Task: estimate the DFT (r2SCAN) result for the (11-22) surface of LaTiTaO6 in P312.
Answer: surface energy per unit area 1.0 J m-2

Q: What does r²SCAN+rVV10 give for the (01-12) surface of Al3AsSe3 in R3m (remark: may be polar)?
A: The surface energy per unit area is 0.8 J m-2.